Simulation summary

Crystal & Symmetry & System & Functional & Remark & Formation energy with Fermi level at valence band top (charge +2) [eV] & Formation energy with Fermi level at valence band top (charge +1) [eV] & Formation energy with Fermi level at valence band top (charge 0) [eV] \\
\hline
Al11O15N & P1, no. 1 & oxygen vacancy, Wyckoff position 1a at (0.5, 1.0, 0.25), chemical potentials most favourable to the defect & r2SCAN with HSE06 band edges & further charges may be stable & -4.06 & -1.58 & 1.49 \\